First-principles data

DD-RSH-CAM run on trigonal barium zinc niobium oxide in P-3m1, antisite Ba on the Zn sublattice finished: (0/2+) transition level above the valence band = 2.21 eV, (0/2+) transition level below the conduction band = 3.16 eV
HSE run on orthorhombic Mg2GeSiN4 in Pmn21, substitutional C on the N site, Wyckoff site 4b, x = 0.24, y = 0.81, z = 0.09 (remark: further charges may be stable) finished: (−/0) acceptor level above the valence band = 1.71 eV, (−/0) acceptor level below the conduction band = 2.26 eV
HSE run on double perovskite Ba2ScTaO6 in Fm-3m, Ti on Ta's site finished: (−/+) transition level above the valence band = 0.77 eV, (−/+) transition level below the conduction band = 3.89 eV, (2−/−) double acceptor level above the valence band = 4.58 eV, (2−/−) double acceptor level below the conduction band = 0.08 eV
HSE run on zinc-blende gallium monoarsenide, complex of the H interstitial and antisite As on the Ga sublattice finished: (−/+) transition level above the valence band = 1.11 eV, (−/+) transition level below the conduction band = 0.24 eV
HSE run on alpha-quartz germanium oxide, complex of a vacancy on the Ge sublattice and substitutional F on the O site (remark: F_O–v_Ge(+1) can rearrange into a lower defect; F_O–v_Ge can rearrange into a lower defect) finished: (0/+) donor level above the valence band = 2.77 eV, (0/+) donor level below the conduction band = 2.69 eV
HSE run on tetragonal ZnIn2SnP4 in I-42m, substitutional Al on the Sn site finished: (−/0) acceptor level above the valence band = 0.03 eV, (−/0) acceptor level below the conduction band = 1.42 eV
HSE run on hexagonal boron nitride, complex of a vacancy on the N sublattice and substitutional Al on the B site finished: (0/+) donor level above the valence band = 2.75 eV, (0/+) donor level below the conduction band = 2.80 eV
r2SCAN with HSE06 band edges run on α-aluminum orthoarsenate, substitutional F on the O site, Wyckoff site 6c, atomic coordinates 0.11, 0.7, 0.28 finished: (0/+) donor level above the valence band = 3.44 eV, (0/+) donor level below the conduction band = 2.84 eV, (−/0) acceptor level above the valence band = 3.78 eV, (−/0) acceptor level below the conduction band = 2.50 eV
r2SCAN+rVV10 with HSE06 band edges run on ZrS2 in P63mc, Nb on Zr's site finished: (0/+) donor level above the valence band = 1.00 eV, (0/+) donor level below the conduction band = 0.79 eV
HSE run on tetragonal SrCa2BiN in P4/mmm, substitutional La on the Sr site finished: (0/+) donor level above the valence band = 0.83 eV, (0/+) donor level below the conduction band = 0.00 eV
HSE run on cubic magnesium scandium sulfide in Fd-3m, H interstitial finished: (−/+) transition level above the valence band = 2.22 eV, (−/+) transition level below the conduction band = 0.42 eV
HSE run on orthorhombic SrCu2GeSe4 in Ama2, substitutional Mg on the Cu site (remark: further charges may be stable) finished: (−/+) transition level above the valence band = 1.59 eV, (−/+) transition level below the conduction band = 0.11 eV
r2SCAN with HSE06 band edges run on monoclinic silver(I) sulfite in P21/c, vacancy on the Ag sublattice, Wyckoff 4e, x = 0.07, y = 0.02, z = 0.2 (remark: further charges may be stable) finished: (−/0) acceptor level above the valence band = 0.67 eV, (−/0) acceptor level below the conduction band = 2.84 eV
r2SCAN+rVV10 with HSE06 band edges run on HgGa4Sb4Te in R3m, Li on Hg's site finished: (−/0) acceptor level above the valence band = 0.02 eV, (−/0) acceptor level below the conduction band = 0.55 eV
HSE run on Sr2MgGe2O7 melilite, substitutional Sb on the Ge site finished: (0/+) donor level above the valence band = 3.59 eV, (0/+) donor level below the conduction band = 1.90 eV, (−/0) acceptor level above the valence band = 3.97 eV, (−/0) acceptor level below the conduction band = 1.52 eV
r2SCAN with HSE06 band edges run on Ba4Nb2O9 in P63/m, Tm on Ba's site, site 4f at 1/3 2/3 0.14 (remark: 4f levels left out) finished: (0/+) donor level above the valence band = 4.00 eV, (0/+) donor level below the conduction band = 1.16 eV
r2SCAN with HSE06 band edges run on AgAsTeO6 in P-31c, N on O's site finished: (−/0) acceptor level above the valence band = 1.31 eV, (−/0) acceptor level below the conduction band = 0.80 eV
HSE run on tetragonal GaAlP2 in P-4m2, substitutional C on the P site finished: (−/0) acceptor level above the valence band = 0.06 eV, (−/0) acceptor level below the conduction band = 2.23 eV
r2SCAN with HSE06 band edges run on Y(CN2)F in P21/m, N on F's site finished: (2−/−) double acceptor level above the valence band = 2.74 eV, (2−/−) double acceptor level below the conduction band = 1.82 eV
r²SCAN run on hafnium-oxygen glass (33.3 at.% Hf and 66.7 at.% O), substitutional Cr on the Hf site, site average (remark: the same calculation in HSE06 failed its lab check; a learned potential made the glass) finished: (0/+) donor level above the valence band = 1.07 eV, (−/0) acceptor level above the valence band = 1.58 eV, (2−/−) double acceptor level above the valence band = 3.35 eV, (0/2+) transition level above the valence band = 0.71 eV, (−/+) transition level above the valence band = 1.33 eV
DD-RSH-CAM run on orthorhombic Te2SO7 in Pmn21, vacancy on the O sublattice, at (0, 0.06, 0.09), Wyckoff 2a (remark: The perfect crystal gains by a distortion that a defect or a carrier set off in another calculation, so it is probably unstable at 0 K, and these numbers are for the undistorted form) finished: (0/2+) transition level above the valence band = 2.61 eV, (0/2+) transition level below the conduction band = 3.01 eV, (−/0) acceptor level above the valence band = 3.64 eV, (−/0) acceptor level below the conduction band = 1.98 eV
r2SCAN+rVV10 with HSE06 band edges run on tetragonal AgCd2InS4 in I-42m, substitutional F on the S site finished: (−/+) transition level above the valence band = 1.57 eV, (−/+) transition level below the conduction band = 0.19 eV
r2SCAN with HSE06 band edges run on monoclinic Ag2Zn3F8 in C2/m, interstitial Zn (remark: further charges may be stable) finished: (0/2+) transition level above the valence band = 2.69 eV
DD-RSH-CAM run on monoclinic CaTa2O(P4O13)(P2O7) in C2/m, substitutional Li on the Ca site (remark: further charges may be stable) finished: (−/0) acceptor level above the valence band = 3.16 eV, (−/0) acceptor level below the conduction band = 4.26 eV